spinel cadmium chromium sulfide (Fd3̄m), temperature: 300 K
functional: DFT (r2SCAN)
third-order force as a percentage of the second-order force for classical thermal displacements: 16
% of heat-carrying phonon scattering from 4ph processes: 6
percentage contribution of tunneling to thermal conductivity: 3

Mn3O2F4 (P42/mnm), at 600 K
functional: r2SCAN+U
third-order force as a percentage of the second-order force for classical thermal displacements: 25
% of heat-carrying phonon scattering from 4ph processes: 14
percentage contribution of tunneling to thermal conductivity: 19